DFT results

Within r2SCAN, Mg2IrGe2 [P4/mbm] is found to have a Ge–Ge nearest-neighbor distance of 2.45 Å, a nearest-neighbour Ir–Ge distance of 2.49 Å and a nearest-neighbour Mg–Ge distance of 2.68 Å.